Calculations on tetragonal Ca$_{2}$AgAu$_{7}$ (P-4m2) with r2SCAN meta-GGA yield a reflectance at 450 nm of 39 %, a reflectance at 550 nm of 52 %, a reflectance at 633 nm of 58 % and a reflectance at 650 nm of 60 %. Calculations on monoclinic SrSc$_{2}$Se$_{4}$ (P2/m) with r2SCAN+rVV10 yield a calculated density of 4.37 g/cm³, an energy relative to competing phases of 44 meV per atom and a cohesive energy of 5.10 eV per atom.